{"compound": "K3NaCd2F9 (potassium sodium cadmium fluoride)", "space_group": "P-3m1", "method": "r2SCAN", "energy above the hull (EAH) [meV/atom]": 18, "E_coh [eV per atom]": 3.50, "DOS at the Fermi level [per eV per atom]": 0.20, "unrenormalised electronic heat capacity coefficient [mJ/(mol K²)]": 6.9, "crystallographic density D_x [g/cm³]": 3.69}
{"compound": "TmCoSi2", "space_group": "Cmcm", "method": "r2SCAN", "energy above the hull (EAH) [meV/atom]": 6, "DOS at the Fermi level [per eV per atom]": 0.42, "unrenormalised electronic heat capacity coefficient [mJ/(mol K²)]": 3.92, "crystallographic density D_x [g/cm³]": 7.56}
{"compound": "HfZrCu3", "space_group": "Cmcm", "method": "r2SCAN", "energy above the hull (EAH) [meV/atom]": 61, "E_coh [eV per atom]": 4.87, "DOS at the Fermi level [per eV per atom]": 0.65, "unrenormalised electronic heat capacity coefficient [mJ/(mol K²)]": 7.65, "crystallographic density D_x [g/cm³]": 9.61, "formation energy per atom including spin-orbit coupling [eV per atom]": -0.127}
{"compound": "Ca2VO3(AsO4)", "space_group": "Cm", "method": "r2SCAN", "S_vib at 50 K [J/(mol K)]": 16, "S_vib at 100 K [J/(mol K)]": 59, "S_vib at 200 K [J/(mol K)]": 148, "S_vib at 298 K [J/(mol K)]": 222, "S_vib at 600 K [J/(mol K)]": 383, "S_vib at 1000 K [J/(mol K)]": 514}
{"compound": "CoAg2Ni6Cu6", "space_group": "Fmm2", "method": "PBEsol+DMFT", "Sommerfeld parameter γ [mJ/(mol K²)]": 132.69}
{"compound": "U2Co3BeSi4 (uranium cobalt beryllium silicide)", "space_group": "P-4m2", "method": "r2SCAN", "energy above the hull (EAH) [meV/atom]": 56, "E_coh [eV per atom]": 5.25, "DOS at the Fermi level [per eV per atom]": 0.59, "unrenormalised electronic heat capacity coefficient [mJ/(mol K²)]": 14.0, "crystallographic density D_x [g/cm³]": 8.95, "formation energy per atom including spin-orbit coupling [eV per atom]": -0.513}
{"compound": "La5Ni2As (lanthanum nickel arsenide)", "space_group": "P21/c", "method": "PET-MAD, harmonic, at constant volume, on a structure that the potential relaxed and DFT didn't", "constant-volume heat capacity C_V at 298 K (MLIP, harmonic approximation) [J/(mol K)]": 196.0}
{"compound": "Ni-Ag-Al compound Ni3AgAl4", "space_group": "R3m", "method": "PBEsol+DMFT", "Sommerfeld parameter γ [mJ/(mol K²)]": 34.520}
{"compound": "glassy SiMgCaON (24.1 at.% Si, 14.1 at.% Mg, 3.3 at.% Ca, 44.5 at.% O and 14 at.% N)", "method": "r²SCAN+rVV10", "remark": "a learned potential made the glass", "vibrational entropy at room temperature [k_B per atom]": 1.73, "zero point energy E_ZP [meV/atom]": 94.0}
{"compound": "YFeGe2 (yttrium iron germanide)", "space_group": "Pnma", "method": "r2SCAN", "energy above the hull (EAH) [meV/atom]": 52, "E_coh [eV per atom]": 4.64, "DOS at the Fermi level [per eV per atom]": 0.33, "unrenormalised electronic heat capacity coefficient [mJ/(mol K²)]": 3.12, "crystallographic density D_x [g/cm³]": 6.66}
{"compound": "LaNi4Sb2", "space_group": "R-3m", "method": "PBEsol+DMFT", "Sommerfeld parameter γ [mJ/(mol K²)]": 17.507}
{"compound": "Y3PtSi3 (yttrium platinum silicide)", "space_group": "Imm2", "method": "r2SCAN", "energy above the hull (EAH) [meV/atom]": 54, "E_coh [eV per atom]": 5.59, "DOS at the Fermi level [per eV per atom]": 0.62, "unrenormalised electronic heat capacity coefficient [mJ/(mol K²)]": 10.29, "crystallographic density D_x [g/cm³]": 6.10, "formation energy per atom including spin-orbit coupling [eV per atom]": -1.012}
{"compound": "Ta-V-Fe compound Ta5VFe4", "space_group": "P4/mmm", "method": "r2SCAN", "energy above the hull (EAH) [meV/atom]": 61, "E_coh [eV per atom]": 6.35, "DOS at the Fermi level [per eV per atom]": 0.70, "unrenormalised electronic heat capacity coefficient [mJ/(mol K²)]": 16.6, "crystallographic density D_x [g/cm³]": 13.37, "formation energy per atom including spin-orbit coupling [eV per atom]": -0.057}
{"compound": "CaAs2", "space_group": "P21/m", "method": "r2SCAN", "S_vib at 50 K [J/(mol K)]": 12.0, "S_vib at 100 K [J/(mol K)]": 37.8, "S_vib at 200 K [J/(mol K)]": 79.5, "S_vib at 298 K [J/(mol K)]": 107.1, "S_vib at 600 K [J/(mol K)]": 158.1, "S_vib at 1000 K [J/(mol K)]": 195.9}
{"compound": "glassy Ge-S-Sb-Se (23 at.% S, 21 at.% Sb and 12 at.% Se, balance Ge)", "method": "r²SCAN+rVV10", "remark": "a learned potential made the glass", "vibrational entropy at room temperature [k_B per atom]": 4.51, "zero point energy E_ZP [meV/atom]": 30.0}
{"compound": "PdPt2AgO6 (palladium platinum silver oxide)", "space_group": "Cmmm", "method": "PBEsol+DMFT", "Sommerfeld parameter γ [mJ/(mol K²)]": 13.93}
{"compound": "La3OsSi2 (lanthanum osmium silicide)", "space_group": "Pnma", "method": "a learned potential, harmonic, at constant volume, without any electrons' part, on a structure that the potential relaxed and DFT didn't", "constant-volume heat capacity C_V at 298 K (MLIP, harmonic approximation) [J/(mol K)]": 142.2}
{"compound": "Sr-Ti-Ir compound SrTiIr", "space_group": "P4/nmm", "method": "PBEsol+DMFT", "Sommerfeld parameter γ [mJ/(mol K²)]": 8.838}
{"compound": "MgVB3 (magnesium vanadium boride)", "space_group": "Cmcm", "method": "r2SCAN", "energy above the hull (EAH) [meV/atom]": 94, "E_coh [eV per atom]": 5.44, "DOS at the Fermi level [per eV per atom]": 0.15, "unrenormalised electronic heat capacity coefficient [mJ/(mol K²)]": 1.75, "crystallographic density D_x [g/cm³]": 3.83}
{"compound": "Pd-Cu-Ag compound Pd3CuAg2", "space_group": "P-3m1", "method": "r2SCAN", "energy above the hull (EAH) [meV/atom]": 21, "E_coh [eV per atom]": 3.73, "DOS at the Fermi level [per eV per atom]": 0.46, "unrenormalised electronic heat capacity coefficient [mJ/(mol K²)]": 6.60, "crystallographic density D_x [g/cm³]": 10.97}
{"compound": "Sc2Zn2Ga", "space_group": "Cmmm", "method": "r2SCAN", "energy above the hull (EAH) [meV/atom]": 65, "E_coh [eV per atom]": 3.24, "DOS at the Fermi level [per eV per atom]": 0.70, "unrenormalised electronic heat capacity coefficient [mJ/(mol K²)]": 8.30, "crystallographic density D_x [g/cm³]": 5.46}
{"compound": "TiAl2Ge", "space_group": "I4/mmm", "method": "r²SCAN, harmonic", "r2SCAN first phonon gap ω_top/ω_bottom (no gap = 1)": 1, "zero-point energy (ZPE) calculated with r2SCAN [meV/atom]": 42.8, "lattice vibrational entropy (r2SCAN, T = 298 K) [J/(mol K)]": 102.0}
{"compound": "La-Ru-Al compound La5Ru3Al2", "space_group": "I213", "method": "r2SCAN", "average atomic volume at room temperature [Å³/atom]": 24.92, "crystal density (300 K) [g/cm³]": 7.01, "bulk modulus without zero-point or thermal effects [GPa]": 73, "bulk modulus at 0 K [GPa]": 72, "bulk modulus at room temperature [GPa]": 70, "heat capacity C_p at room temperature [J/(mol K)]": 249}
{"compound": "Zr-Sn compound Zr8Sn", "space_group": "I4/mmm", "method": "r2SCAN", "energy above the hull (EAH) [meV/atom]": 33, "E_coh [eV per atom]": 5.57, "DOS at the Fermi level [per eV per atom]": 0.99, "unrenormalised electronic heat capacity coefficient [mJ/(mol K²)]": 21.06, "crystallographic density D_x [g/cm³]": 6.83, "formation energy per atom including spin-orbit coupling [eV per atom]": -0.155}
{"compound": "ZrTe4", "space_group": "P4/mcc", "method": "PET-OMAD-S (machine-learned potential)", "frequency of the lowest Γ-point optical mode (negative values denote imaginary frequencies) [cm⁻¹]": 58.61, "mean linear expansion coefficient α at room temperature [ppm/K]": 9.134, "Grüneisen parameter at room temperature": 0.654, "heat capacity at room temperature under constant pressure [J/(mol K)]": 121.80, "entropy at 298.15 K [J/(mol K)]": 213.05}
{"compound": "Cu-Ag compound Cu9Ag", "space_group": "P4/mmm", "method": "r2SCAN", "energy above the hull (EAH) [meV/atom]": 42, "E_coh [eV per atom]": 3.75, "DOS at the Fermi level [per eV per atom]": 0.28, "unrenormalised electronic heat capacity coefficient [mJ/(mol K²)]": 6.7, "crystallographic density D_x [g/cm³]": 9.36}
{"compound": "Ni-Cd compound Ni7Cd6", "space_group": "R-3m", "method": "a learned potential, quasi-harmonic to first order, at constant pressure, on a structure that the potential relaxed and DFT didn't", "heat capacity at constant pressure at 300 K by a learned potential [J/(mol K)]": 320}
{"compound": "diiron silicide (Fe2Si)", "space_group": "P-62m", "method": "PBEsol+DMFT", "Sommerfeld parameter γ [mJ/(mol K²)]": 54.39}
{"compound": "NiMn2S4 (nickel manganese sulfide)", "space_group": "Fd-3m", "method": "r2SCAN", "energy above the hull (EAH) [meV/atom]": 3, "E_coh [eV per atom]": 4.10, "DOS at the Fermi level [per eV per atom]": 0.36, "unrenormalised electronic heat capacity coefficient [mJ/(mol K²)]": 5.88, "crystallographic density D_x [g/cm³]": 4.18}
{"compound": "Ti2Pd2In", "system": "(100) film, about 11 Å thick (on the ordered crystal's own axes), with Pt for the outermost Pd", "method": "PBEsol+DMFT", "Sommerfeld parameter γ [mJ/(mol K²)]": 21.385}
{"compound": "Y3Cu11Si4 (yttrium copper silicide)", "space_group": "P63/mmc", "method": "r2SCAN", "energy above the hull (EAH) [meV/atom]": 89, "E_coh [eV per atom]": 4.44, "DOS at the Fermi level [per eV per atom]": 0.34, "unrenormalised electronic heat capacity coefficient [mJ/(mol K²)]": 14.2, "crystallographic density D_x [g/cm³]": 6.89}
{"compound": "Ba-Ir-Zn-Al compound BaIrZn2Al", "space_group": "P4/mmm", "method": "r2SCAN", "energy above the hull (EAH) [meV/atom]": 53, "E_coh [eV per atom]": 3.64, "DOS at the Fermi level [per eV per atom]": 0.27, "unrenormalised electronic heat capacity coefficient [mJ/(mol K²)]": 3.15, "crystallographic density D_x [g/cm³]": 7.04, "formation energy per atom including spin-orbit coupling [eV per atom]": -0.495}